| Formula | Space group | Case | Functional | Remark | Result |
|---|---|---|---|---|---|
| GaAl3SbAs3 | P3m1 | - | HISS+SOC | - | volume 24.1 Å3/atom |
| Zn2Si2As3P | C2 | point defect O_P | HSE06 hybrid DFT | - | charge-state transition level (+/-) referenced to the VBM 1.18 eV; charge-state transition level (+/-) under the CBM 0.61 eV |
| ScIn3S6 | R3 | - | r2SCAN meta-GGA | - | centre wavenumber of the strongest Raman band 224 cm^-1; strongest Raman peak area as % of total spectral area 19; absolute Raman efficiency of the dominant peak 550 ×10⁻⁹ per cm per sr; Raman scattering efficiency integrated over the whole spectrum 2800 ×10⁻⁹ per cm per sr; average electronic dielectric constant 7.75 |
| CaIrSi2 | Cmcm | - | r2SCAN meta-GGA | - | shear modulus 41.2 GPa; elastic modulus (E) 110 GPa; Poisson's ratio σ 0.34; density ρ 6.55 g/cm^3; bulk modulus 112 GPa; universal elastic anisotropy index 0.42 |
| Mn4CoNiAl2 | P-4m2 | - | DFT (PBEsol) | doubtful | DOS near EF (about ±0.4 eV) 0.741 states/eV per atom; spin polarization ratio near the Fermi energy 16.47 %; maximum local spin moment 2.548 μB |
| monolayer HfS2 stacked on monolayer PtO2 | - | - | r2SCAN+rVV10 | - | interfacial binding energy (Eb) 15.5 meV Å⁻²; interface spacing 3.00 Å; interfacial dipole step ΔV -0.0458 eV |
| BaIn3Bi3 | R-3 | - | r2SCAN+rVV10 | - | E_form -0.33 eV/atom |
| BaSnOTe | Pnma | - | r2SCAN+rVV10 | - | EFG Vzz (O) 6.66 ×10²¹ V/m²; electric field gradient asymmetry η at the oxygen nucleus 0.05; size of the O NMR quadrupolar coupling CQ 4.12 MHz; highest nuclear quadrupole resonance frequency of oxygen 1.24 MHz; EFG Vzz (Te) -14.6 ×10²¹ V/m²; electric field gradient asymmetry η at the tellurium nucleus 0.13 |